Simulation summary

Mg3VO4 (space group Pm-3m) | a learned potential, quasi-harmonic to first order, at constant pressure, without any electrons' part, on a structure that the potential relaxed and DFT didn't | Cp at room temperature (MLIP) 151.2 J/(mol K)
PdAu (space group R-3m) | a learned potential, quasi-harmonic to first order, at constant pressure, without any electrons' part, on a structure that the potential relaxed and DFT didn't | Cp at room temperature (MLIP) 49.4 J/(mol K)
OsSi (space group P213) | a learned potential, quasi-harmonic to first order, at constant pressure, without any electrons' part, on a structure that the potential relaxed and DFT didn't | Cp at room temperature (MLIP) 43.2 J/(mol K)
Ca4MnTiO8 (space group P-1) | a learned potential, quasi-harmonic to first order, at constant pressure, on a structure that the potential relaxed and DFT didn't | Cp at room temperature (MLIP) 280 J/(mol K)
Ti3IrO (space group Cmcm) | a learned potential, quasi-harmonic to first order, at constant pressure, without any electrons' part, on a structure that the potential relaxed and DFT didn't | Cp at room temperature (MLIP) 109.0 J/(mol K)
Ti3Sn (space group Pm-3m) | a learned potential, quasi-harmonic to first order, at constant pressure, without any electrons' part, on a structure that the potential relaxed and DFT didn't | Cp at room temperature (MLIP) 95.2 J/(mol K)
TiNi4H (space group Cmmm) | a learned potential, quasi-harmonic to first order, at constant pressure, without any electrons' part, on a structure that the potential relaxed and DFT didn't | Cp at room temperature (MLIP) 127.2 J/(mol K)
Ni11Ir (space group P4/mmm) | a learned potential, quasi-harmonic to first order, at constant pressure, without any electrons' part, on a structure that the potential relaxed and DFT didn't | Cp at room temperature (MLIP) 282 J/(mol K)
Ba4Re6O19 (space group I23) | a learned potential, quasi-harmonic to first order, at constant pressure, without any electrons' part, on a structure that the potential relaxed and DFT didn't | Cp at room temperature (MLIP) 560 J/(mol K)
BiOF (space group P4/nmm) | a learned potential, quasi-harmonic to first order, at constant pressure, without any electrons' part, on a structure that the potential relaxed and DFT didn't | Cp at room temperature (MLIP) 72.0 J/(mol K)
CsAgSe (space group Cmcm) | a learned potential, quasi-harmonic to first order, at constant pressure, without any electrons' part, on a structure that the potential relaxed and DFT didn't | Cp at room temperature (MLIP) 75.0 J/(mol K)
LiLaMg2 (space group F-43m) | a learned potential, quasi-harmonic to first order, at constant pressure, on a structure that the potential relaxed and DFT didn't | Cp at room temperature (MLIP) 95.6 J/(mol K)